FePt₄Ga₃ in R3 by r2SCAN -> unit cell volume (hexagonal axes) 355.2 Å³, number of formula units Z 3, volume per atom 14.80 Å³